crystal, symmetry, method, high-frequency dielectric constant ε∞ (r2SCAN)
Ga2Si2O7, C2/m, DFT (r2SCAN), 3.22
Ag2HgGeSeS3, Cm, DFT (r2SCAN), 8.32
LiBTe2, I-42d, DFT (r2SCAN), 7.19
Ga3SiAs3, R3, DFT (r2SCAN), 11.97
Nb3TeIBr3Cl3, P3m1, DFT (r2SCAN), 6.28
Be5CO5, Imm2, DFT (r2SCAN), 3.40
MgWO4, Cmmm, DFT (r2SCAN), 4.52
Mg10Zn10W6ON24Te, P3, DFT (r2SCAN), 5.58
3R β-CuSCN, R3m, DFT (r2SCAN), 4.60
CaY2Ge4O12, Cmme, DFT (r2SCAN), 3.29
ZnGaF5, P-1, DFT (r2SCAN), 2.34
Sr9Ag2Cd4O14, C2/m, DFT (r2SCAN), 4.12
KSb(PO4)2, R-3, DFT (r2SCAN), 2.63
AlAsO3, R-3, DFT (r2SCAN), 3.31
BaLaAlO4, P212121, DFT (r2SCAN), 3.84